Calculated properties

Calculations on copper zinc gallium selenide (CuZnGaSe$_3$) [Cm, #8] with r2SCAN shifted to the HSE06 gap yield a calculated absorption onset relative to the band gap of 0.12 eV, a threshold energy for direct absorption of 10 per micrometer of 2.55 eV, a direct optical absorption coefficient α at λ = 589 nm of 7.0 per μm and an ideal solar conversion efficiency of a 0.5 micron thick PV cell without phonon-assisted absorption of 28.8 %.